Calculated properties

BaMg5As4 (P-3m1), T = 300 K by DFT (r2SCAN) => lattice thermal conductivity 1.4 W/m·K, kL (no isotope scattering) 1.4 W/m·K, lattice contribution to the thermal conductivity with 100 nm grains 1.2 W/m·K, lattice contribution to the thermal diffusivity 0.88 mm²/s, isochoric volumetric heat capacity 1.61 MJ/(m³ K), anharmonic phonon line width in % of frequency (heat-capacity-weighted average) 4.0
Pt2HfSn (Cmcm) by DFT (r2SCAN) => interband ε2 at 3 eV 15, interband ε2 at 5 eV 11
n = 2 Ruddlesden–Popper Sr3Ti2O7, substitutional vanadium impurity at the Ti site by r²SCAN with HSE06 band edges => number of unpaired spins in charge state +1 0.00, number of unpaired spins in charge state 0 1, number of unpaired spins in charge state -1 2
In2Al2As3N (Amm2) by r²SCAN+D3(BJ) => volume per atom 21.5 Å³ per atom
CaTa2Al4 (I4/mmm) by DFT (r2SCAN) => plasma frequency 4.03 eV, r.m.s. Fermi speed 4.68 ×10⁵ m/s, ρ·λ 15.7 ×10⁻¹⁶ Ω m², min. plasma freq. 3.59 eV, max. plasma freq. 4.80 eV, resistivity–mean free path product along the best axis 11.1 ×10⁻¹⁶ Ω m²
BaVO2(AsO4) (P21/c) by DFT (r2SCAN) => elastic constant C46 8.9 GPa
Rb2AgNbO4 (I-4) by DFT (r2SCAN) => hull distance 56 meV/atom, crystal binding energy relative to isolated atoms 4.77 eV atom⁻¹, mass per unit volume 4.65 g/cm3
YAuS2 (P63/mmc) by r²SCAN+rVV10 => formation energy from the elements -1.46 eV atom⁻¹
Zn2Pt2GeO8 (C2/m) by DFT (r2SCAN) => formation energy from the elements -1.15 eV atom⁻¹
Sc3InN4 (I4/mmm), under 6 GPa pressure by hybrid DFT (HSE06) => calculated bandgap energy 1.56 eV
RuNi7 (Fm-3m), point defect Co_{Ru}, 1 out of 4 by PBEsol+DMFT => largest lasting magnetic moment of any d shell in the paramagnetic regime 1.455 μ_B, max. d-shell μ_inst 1.789 μ_B
InAlP (In fraction 0.5)/AlAs heterojunction (substrate: GaAs(110)) by HSE06 + SOC => barrier height for holes going from In0.5Al0.5P to AlAs -0.198 eV, calculated band gap of In0.5Al0.5P 2.168 eV, calculated band gap of AlAs 1.969 eV
Ga2TiS5 (Pm) by r²SCAN+rVV10 => magnetization M 0.00 μ_B/atom
Bi4GeTe7 (P-3m1), point defect Va_{Te}, defect at 2d (1/3, 2/3, 0.65), optimal synthesis conditions for its formation by r²SCAN+rVV10 with HSE06 band edges (remark: further charges may be stable) => formation energy at the VBM for charge state 0 1.51 eV, formation energy at the VBM for charge state -1 2.29 eV, formation energy at the VBM for charge state -2 2.89 eV
EuCo4P3 (P4/mmm), with the lattice vectors of EuCu4P3 by DFT (PBEsol) => vt (polycrystal) 2.778 km s⁻¹, θD from elastic constants 374.7 K
Ba4AlSi3 (Pmm2) by DFT (r2SCAN) => volume per atom 33.2 Å³ per atom